First-principles data

With r2SCAN+D3(BJ), we obtain for Bi4Se4ICl3 (space group Cm) a mean distance from I to its 3 nearest neighbours of 3.241 Å and a mean distance from Cl to its 3 nearest neighbours of 2.936 Å.